Q: What does r2SCAN meta-GGA give for tetragonal Sr$_2$H$_2$ICl [P4mm, #99]?
A: The formation energy is -1.58 eV/atom.